Computed values

At the DFT-r2SCAN level, Pd13Fe3 (P4/mmm, tetragonal) shows a magnetic moment of 14.61 μB/formula unit. At the DFT-r2SCAN level, AlTiMn2 (Fm-3m, cubic) shows a magnetic moment of 3.3 μB/formula unit. At the DFT-HSE06 level, BaSrPb (Pnma) shows a magnetic moment of 0.00 μB/formula unit. At the DFT-r2SCAN level, FeHgSn2 (P-3m1) shows a magnetic moment of 0.00 μB/formula unit. According to DFT-PBE, Zn4Ir3La (P4/mmm, tetragonal) has a magnetic moment of 0.00 μB/formula unit. According to DFT-r2SCAN, Cu2Ca8O9 (C2/m, monoclinic) has a magnetic moment of 0.00 μB/formula unit. At the DFT-r2SCAN level, NiReB (Pnma, orthorhombic) shows a magnetic moment of 0.00 μB/formula unit. At the DFT-r2SCAN level, Ti7MgLa10O30 (P3, trigonal) shows a magnetic moment of 0.00 μB/formula unit. At the DFT-r2SCAN level, IrFeMnV (F-43m, cubic) shows a magnetic moment of 4.99 μB/formula unit. According to r2SCAN+rVV10, Y2Zn5Si (P21/m) has a magnetic moment of 0.00 μB/formula unit. According to AM05, OsCa3LiO6 (R-3c, rhombohedral) (remark: in its own antiferromagnetic order) has a magnetic moment of 0.00 μB/formula unit. According to r2SCAN+rVV10, Bi8S3 (R-3m, rhombohedral) has a magnetic moment of 0.00 μB/formula unit. According to DFT-r2SCAN, double perovskite Ca2MnReO6 (P21/c) has a magnetic moment of 0.00 μB/formula unit. At the DFT-r2SCAN level, CuSbSe (Pmn2_1, orthorhombic) shows a magnetic moment of 0.00 μB/formula unit. According to DFT-r2SCAN, AlTiBrCl5 (P1, triclinic) (remark: another spin order may be lower) has a magnetic moment of 1.00 μB/formula unit. At the r2SCAN+U level, FeKSi4O10 (P2_12_12, orthorhombic) shows a magnetic moment of 0.00 μB/formula unit.